Q: What does MACE-MPA-0 (machine-learned potential) give for Al4NbLa in F-43m, no. 216?
A: The lowest optical phonon at the zone centre (negative if imaginary) is 99.27 cm⁻¹.

Task: estimate the r2SCAN result for Mo4ZrGe3 in I4/mcm, no. 140.
Answer: formation energy -0.10 eV/atom

Task: estimate the r2SCAN+rVV10 result for a-Nb18.2Hf10Te2.1O69.7 (remark: a learned potential made the glass; this method failed its lab check; its conductivities tend to be low).
Answer: Allen-Feldman thermal conductivity (100 K) 0.382 W/(m K), Allen-Feldman thermal conductivity (150 K) 0.521 W/(m K), Allen-Feldman thermal conductivity (200 K) 0.623 W/(m K), Allen-Feldman thermal conductivity (250 K) 0.698 W/(m K), Allen-Feldman thermal conductivity (400 K) 0.825 W/(m K) and Allen-Feldman thermal conductivity (500 K) 0.868 W/(m K)

Task: estimate the r2SCAN result for Ni2CoScC in P4/mmm, no. 123.
Answer: elastic constant (C11) 351 GPa, elastic constant (C12) 113 GPa, elastic constant (C13) 106 GPa, elastic constant (C33) 383 GPa, elastic constant (C44) 59.7 GPa and elastic constant (C66) 31.8 GPa

Task: estimate the MACE-MPA-0 (machine-learned potential) result for Pt5Rh in Cmmm, no. 65 ((010) in-plane biaxial strain of +3%).
Answer: lowest optical phonon at the zone centre (negative if imaginary) 87.41 cm⁻¹

Q: What does HSE06 give for CaK2Br4 in I4/mmm, no. 139?
A: The formation energy is -2.04 eV/atom.

Task: estimate the r2SCAN result for Mo6Th2SrK2O24 in P-1, no. 2.
Answer: electron density of states mass 8.5 m_e, effective density of conduction states at 300 K 6.2e+20 per cm³, distance to the next conduction band 0.00 eV, hole density of states mass 11 m_e, effective density of valence states at 300 K 9.2e+20 per cm³ and distance to the next valence band 0.08 eV

Q: What does r2SCAN give for InZn2Pd5Ca2 in P4/mbm, no. 127?
A: The reflectance (450 nm) is 54 %, the reflectance (550 nm) is 50 %, the reflectance (633 nm) is 62 % and the reflectance (650 nm) is 63 %.

Q: What does HSE06 give for substitutional Mg on the Sc site adjacent to substitutional Al on the Sc site in cubic Sc2O3 in Ia-3, no. 206 (remark: the host may rearrange around Al_Sc–Mg_Sc(+2); the host may rearrange around Mg_Sc(+1))?
A: The binding energy (positive if they attract) (Fermi level at the host's own trapped hole's level) is 0.16 eV.

Task: estimate the r2SCAN+rVV10 result for Fm-3m KF(100) on P4/nmm WO3(001).
Answer: work of separation 0.141 J/m², shortest distance across 2.91 Å and interface dipole -0.160 eV

Task: estimate the r2SCAN+rVV10 result for SrLiSeCl in R-3m, no. 166.
Answer: energy above hull 70 meV/atom, cohesive energy 4.08 eV/atom and density 3.41 g/cm³

Task: estimate the r2SCAN+U result for UMo2O8 in Pban.
Answer: sizes of spin moments (with spin-orbit coupling, U) 0.85 μB and sizes of spin moments (with spin-orbit coupling, Mo) 0.19 μB

Q: What does r2SCAN give for zinc-blende SrTe?
A: The density is 3.46 g/cm³ and the cohesive energy is 3.75 eV/atom.
Experiment gives SrTe (Fm-3m) a cohesive energy of 165 kcal/mol. Experiment gives SrTe (rock-salt, Fm-3m) a density of 4.83 g/cm³.

Task: estimate the HSE06 result for Tl4PI in R-3m, no. 166 (lattice fixed to that of Cs4PI).
Answer: lowest optical phonon at the zone centre (negative if imaginary) -90.33 cm⁻¹

Q: What does r2SCAN give for RhGa6 in C2/c?
A: The width of hyperbolic range is 0.00 eV and the mean interband ε2 from 800 to 2500 nm is 64.

Q: What does r2SCAN give for Al3PtCa in Pnma, no. 62?
A: The electrons per atom (filled shells, Pt 5d) is 9.1, the band centre from the Fermi level (filled shells, Pt 5d) is -4.55 eV, the electrons per atom (filled shells, Al 3p) is 2.4 and the band centre from the Fermi level (filled shells, Al 3p) is -3.26 eV.

Task: estimate the HSE06 result for YbAsO4 in I4_1/amd, no. 141.
Answer: calculated band gap 5.02 eV

Q: What does r2SCAN0 give for MgAs2O6 in P-31m, no. 162?
A: The calculated band gap is 6.61 eV.

Task: estimate the r2SCAN + spin-orbit coupling result for mobile holes (h⁺) in RhIn7GeO8 in F-43m, no. 216 (remark: The undoped crystal's own electrons and holes change the coefficient by 10 μV/K or more up to 10¹⁹ per cm³ at 900 K, and the second set's often at heavier doping and lower temperature too. Those values hang on the gap, and on giving electrons and holes the same relaxation time. r2SCAN usually makes a gap too narrow. HSE06 gives these bands a gap of 1.66 eV; The holes are so heavy that they may hop rather than move in bands, which the calculation assumes).
Answer: highest power factor over relaxation time (300 K) 31 ×10¹⁰ W/(m K² s), highest power factor over relaxation time (600 K) 36 ×10¹⁰ W/(m K² s) and highest power factor over relaxation time (900 K) 36 ×10¹⁰ W/(m K² s)

Q: What does WC give for Nb2GaLuO8 in Cm, no. 8?
A: The calculated smallest direct gap is 3.546 eV.

Q: What does r2SCAN give for W2SrSi2C in P4/mmm, no. 123?
A: The states at the Fermi level per eV per atom of its element (Sr 4d) is 0.19, the states at the Fermi level per eV per atom of its element (W 5d) is 0.77, the states at the Fermi level per eV per atom of its element (Si 3p) is 0.29 and the states at the Fermi level per eV per atom of its element (C 2p) is 0.20.

Q: What does r2SCAN give for ZrHfCS in P-3m1, no. 164?
A: The shear modulus is 126 GPa, the Young's modulus is 306 GPa, the Poisson ratio is 0.21, the density is 8.58 g/cm³, the hydrostatic bulk modulus is 178 GPa and the universal anisotropy index is 0.08.

Q: What does PBEsol give for Sc3PS2 in Immm, no. 71?
A: The density of states within about 0.2 eV of the Fermi level is 0.418 states/eV per atom, the shear modulus (Hill average) is 65.73 GPa, the Young's modulus (Hill average) is 163.5 GPa, the Poisson's ratio (Hill average) is 0.244, the longitudinal speed of sound in a polycrystal is 7.290 km/s and the transverse speed of sound in a polycrystal is 4.243 km/s.

Q: What does r2SCAN give for ordered YIn0.25Al0.75 in P4/mmm, no. 123?
A: The width of hyperbolic range is 0.00 eV and the mean interband ε2 from 800 to 2500 nm is 25.